Simulation summary

crystal & symmetry & case & method & remark & result \\
\hline
Fe$_{2}$IrNi$_{6}$ & C2/m & - & r²SCAN & - & average Bader volume per Fe atom 10.1 Å3; average Bader volume per Ni atom 10.9 Å3; average Bader volume per Ir atom 16.6 Å3 \\
AsFNb$_{2}$O$_{6}$ & Imma & - & r²SCAN & - & magnetization M 0.00 μB/atom \\
NiPV & Pnma & single Ni ↔ V site swap, charge: 0 & r²SCAN & - & swap energy ΔE$_{swap}$ for two nearby atoms 1.28 eV \\
β-P$_{4}$Ru & P$\bar{1}$ & phosphorus vacancy defect (v$_{\mathrm{P}}$), 2i site, fractional coordinates 0.27, 0.43, 0.45, growth regime where this defect forms most readily & r²SCAN with HSE06 band edges & further charges may be stable & defect formation energy with E$_{F}$ halfway between the VBM and CBM 3.05 eV \\